Q: What does HSE06+D3 give for AlOF (No. 59)?
A: The heat of formation is -3.37 eV atom⁻¹.

Q: What does PET-MAD-S 1.6 (machine-learned potential) give for Mg3Sb2 (P-3m1)?
A: The heat of formation is -0.50 eV atom⁻¹.
Experimentally, it has a formation enthalpy of -313 kJ/mol (trigonal, 298 K).